{"formula": "tetragonal RbBa2I4Cl", "sg": "I4/mcm", "xc": "r²SCAN+rVV10", "total spin moment [μB/formula unit]": 0.00}
{"formula": "cubic ZnCr2Se4", "sg": "Fd-3m", "xc": "SCAN", "total magnetic moment [μB per formula unit]": 6.00}
{"formula": "Sc2FeRu5B2", "sg": "P4/mbm", "xc": "r2SCAN meta-GGA", "magnetic moment [μB per formula unit]": 0.00}
{"formula": "trigonal Y3BiSe2", "sg": "P-3m1", "xc": "r2SCAN meta-GGA", "total magnetization per formula unit [μ_B]": 0.00}